Computed values

r²SCAN + spin-orbit coupling gives In3SeBr7 [P3m1] a VB spin splitting of 48 meV, a valence-band spin-splitting constant of 0.51 eV Å, a spin splitting of the conduction band of 0.00 meV and a linear spin-splitting coefficient of the conduction band of 0.08 eV Å.

r²SCAN + spin-orbit coupling gives Li2Pb2US6 [C2/m] a VB spin splitting of 0.00 meV, a valence-band spin-splitting constant of 0.00 eV Å, a spin splitting of the conduction band of 0.00 meV and a linear spin-splitting coefficient of the conduction band of 0.00 eV Å.

r²SCAN + spin-orbit coupling predicts that Ca8PdN4 [F-43m] has a VB spin splitting of 0.00 meV and a spin splitting of the conduction band of 41 meV.

r²SCAN + spin-orbit coupling predicts that Cs3AgCr2O8 [P-3m1] has a VB spin splitting of 0.00 meV, a valence-band spin-splitting constant of 0.00 eV Å, a spin splitting of the conduction band of 0.00 meV and a linear spin-splitting coefficient of the conduction band of 0.00 eV Å.